DFT results

- Sr6Ga5N (R-3c): r2SCAN volume of the conventional unit cell (hexagonal axes, Z = 6) 1986 Å³
- Sc$_{6}$Pd$_{3}$Li$_{2}$Ag (Immm): r2SCAN unit cell volume (24 atoms) 446.2 Å³
- α-quartz silicon dioxide (P3$_{2}$21): PBEsol volume of the unit cell 116.2 Å³, number of atoms in the cell 9
- RbBeP (Cmce): r²SCAN+rVV10 unit cell volume 565.7 Å³, number of atoms in the cell 24
- Sr$_{7}$CaP$_{4}$ (R3m): r2SCAN cell volume (hexagonal axes) 1509 Å³, number of formula units Z 3, volume per atom 41.93 Å³
- ScCoGa$_{5}$ (P4/mmm): PET-OMat-S (machine-learned potential) unit-cell volume (7 atoms) 114.3 Å³, volume per atom 16.33 Å³
- LaRh$_{2}$GeP (I4mm): optB88-vdW conventional cell volume (Z = 2) 178.9 Å³
- HfMoP$_{2}$ (Imm2): PET-OMat-S (machine-learned potential) unit cell volume (8 atoms) 129.2 Å³